DFT-r2SCAN run on MgZn2O3 (space group Imm2, no. 44) finished: maximum distance from O to its first-shell neighbors = 1.982 angstrom